r²SCAN+D3(BJ) predicts that Bi$_{2}$OS$_{2}$ [#129] has a cell volume V (Z = 2) of 216.6 Å³.
r2SCAN predicts that Ba3Au8Ga3 [C2/m] has a cell volume (28 atoms) of 661.1 Å³.
PBEsol+D3(BJ) gives gray As [R-3m] a cell volume (hexagonal axes) of 119.4 Å³ and a number of atoms in the cell of 6.
r2SCAN predicts that Co5Al5Ga [Imm2] has a volume of the conventional unit cell of 266.3 Å³ and a number of atoms in the cell of 22.
r2SCAN predicts that Ti$_{2}$Ga [#63] has a cell volume (Z = 4) of 193.3 Å³ and a volume per atom of 16.11 Å³.
PBEsol predicts that In$_{2}$Au$_{2}$Pd [#164] has a volume of the conventional unit cell (5 atoms) of 99.99 Å³ and a volume per atom of 20.00 Å³.
MACE-MPA-0 (machine-learned potential) gives Sr4AlGa3Si4H4 [P3m1] a volume of the unit cell (16 atoms) of 300.5 Å³.
r²SCAN+rVV10 predicts that Cs5Rb3Eu4Cl16 [Pmc21] has a cell volume of 2066 Å³ and a number of atoms in the cell of 56.
HSE06 gives Cs$_{2}$MoOBr$_{5}$ [#107] a volume of the conventional unit cell (Z = 2) of 653.1 Å³.
HSE12 gives K2NiF4-type rubidium tetrafluorozincate a unit cell volume of 237.4 Å³, a number of atoms in the cell of 14 and a volume per atom of 16.95 Å³.
PBEsol predicts that Lu$_{2}$NS [#160] has a conventional cell volume (hexagonal axes, 12 atoms) of 190.7 Å³.
r2SCAN gives LiP4N7 [C2/c] a volume of the conventional unit cell of 496.8 Å³ and a number of formula units Z of 4.
PBEsol gives PtRhNiAl$_{3}$ [#99] a conventional cell volume (Z = 1) of 78.45 Å³ and a volume per atom of 13.08 Å³.
PET-OMATPES (a learned potential that was trained on r²SCAN), at its own relaxed structure and not DFT's predicts that ZrCl$_{4}$ (zirconium tetrachloride) [#13] has a unit-cell volume of 295.8 Å³, a number of formula units Z of 2 and a volume per atom of 29.58 Å³.
LDA gives WCu4Al3 [I4/mmm] a unit cell volume (Z = 2) of 202.5 Å³.
MACE-MPA-0 (machine-learned potential) predicts that FeIrMnGa [#216] has a conventional cell volume (16 atoms) of 217.1 Å³.